Computed values

formula & system & method & remark & electron barrier [eV] & hole barrier [eV] & experiment \\
\hline
ErAs/BAs (110) & - & r2SCAN with HSE06 band edges & this method failed a lab check: a barrier's change between two contacts on one III–V crystal; this method failed a lab check: a barrier's change between two nitrides or other such compounds on Si or Ge; 4f levels left out & 1.62 & 0.14 & - \\
HfRu/CdTe (110) & - & r2SCAN with HSE06 band edges & this method failed its lab check & 0.09 & 1.16 & - \\
NiSi$_{2}$/CdTe (001) & - & r2SCAN with HSE06 band edges & this method failed a lab check: a barrier's change between two contacts on one III–V crystal; this method failed a lab check: a barrier's change between two nitrides or other such compounds on Si or Ge & 0.550 & 0.693 & - \\
TiSi on AlGaN2(10-10) & - & r2SCAN with HSE06 band edges & this method failed its lab check & 1.64 & 2.55 & - \\
film of NaCl-type InTe (111) on orthorhombic Ag$_{3}$AsS$_{4}$ (010) & - & r2SCAN+rVV10 with HSE06 band edges & this method failed a lab check: a barrier's change between two metals on one substrate & 0.60 & 0.99 & - \\
film of fcc Cu (111) on tetragonal LuPO$_{4}$ (100) & - & r2SCAN+rVV10 with HSE06 band edges & this method failed a lab check: a barrier's change between two metals on one substrate & 3.71 & 4.58 & - \\
Im-3m Nb(110) on C2/m Y2Si2O7(110), fit 2 & - & r2SCAN+rVV10 with HSE06 band edges & this method failed a lab check: a barrier's change between two metals on one substrate & 1.51 & 5.10 & - \\
film of orthorhombic Nb$_{2}$B$_{3}$ (010) on tetragonal MgF$_{2}$ (110) & - & r2SCAN+rVV10 with HSE06 band edges & this method failed a lab check: a barrier's change between two metals on one substrate & 2.53 & 7.10 & - \\
Fm-3m Ir(111) on Pbcm PbO(100) & - & r2SCAN+rVV10 with HSE06 band edges & this method failed a lab check: a barrier's change between two metals on one substrate & 0.85 & 2.05 & - \\
Pm-3m TmAu(110) on Ia-3 Gd2O3(110) & - & r2SCAN+rVV10 with HSE06 band edges & this method failed a lab check: a barrier's change between two metals on one substrate; 4f levels left out & 0.81 & 4.58 & - \\
monolayer MoTe2 on ZrTe2 & - & r2SCAN+rVV10 with HSE06 band edges & this method failed a lab check: a barrier's change between two contacts, against spectra & 1.166 & 0.21 & - \\
RhBi/AlGaN$_{2}$ (0001) & - & r2SCAN with HSE06 band edges & this method failed its lab check & 1.14 & 3.05 & - \\
Bi/Si (100) & - & r2SCAN with HSE06 band edges & - & 0.581 & 0.538 & - \\
Ti$_{4}$P$_{3}$/GaN (0001) & - & r2SCAN with HSE06 band edges & this method failed its lab check & 0.35 & 2.80 & - \\
film of orthorhombic Cu$_{3}$Ge (001) on InSe (0001) [P$\bar{6}$m2] & - & r2SCAN+rVV10 with HSE06 band edges & this method failed a lab check: a barrier's change between two metals on one substrate & -0.227 & 1.33 & - \\
Cl interstitial at the NiGe(212)/Ge(001) interface & 1.55×10¹⁴ per cm² & r2SCAN & another sort of site lies lower; the Fermi level reaches a band edge; an idealized interface; this method failed its lab check & 0.24 & 0.12 & - \\
WC on 4H-SiC(0001) & - & r2SCAN with HSE06 band edges & this method failed its lab check & 1.81 & 1.33 & WC on SiC (4H): Schottky barrier for electrons 1.12 eV (as-deposited contact, average, forward I-V); WC on SiC (6H): Schottky barrier for holes 1.81 eV (p-type, contact deposited at 900 C) \\
film of hexagonal BaAg$_{5}$ (11$\bar{2}$1) on triclinic HfZrO$_{4}$ (001) [baddeleyite (001)] & - & r2SCAN+rVV10 with HSE06 band edges & this method failed a lab check: a barrier's change between two metals on one substrate & 1.11 & 4.26 & - \\
hexagonal Mg (0001) deposited on orthorhombic Ag2BaSnSe4 (010) & - & r2SCAN+rVV10 with HSE06 band edges & this method failed a lab check: a barrier's change between two metals on one substrate & 0.609 & 0.263 & - \\
P-6m2 TaN(10-10) on I-42d CuInTe2(001) & - & r2SCAN+rVV10 with HSE06 band edges & this method failed a lab check: a barrier's change between two metals on one substrate & 0.73 & 0.10 & - \\
Fm-3m CoSi2(111) on R-3m RbLuSe2(10-14) & - & r2SCAN+rVV10 with HSE06 band edges & this method failed a lab check: a barrier's change between two metals on one substrate & 1.26 & 1.39 & - \\
Na/Si (100) & - & r2SCAN with HSE06 band edges & - & 0.744 & 0.375 & Na on Si: Schottky barrier for electrons 0.43 eV (300 K, n-type) \\
film of cubic Ca (100) on orthorhombic Ca$_{2}$Sn (001) & - & r2SCAN+rVV10 with HSE06 band edges & this method failed a lab check: a barrier's change between two metals on one substrate & 0.386 & -0.00631 & - \\
film of tetragonal TaP (001) on cubic In$_{2}$O$_{3}$ (100), coincidence cell 2 & - & r2SCAN+rVV10 with HSE06 band edges & this method failed a lab check: a barrier's change between two metals on one substrate & -0.382 & 2.98 & - \\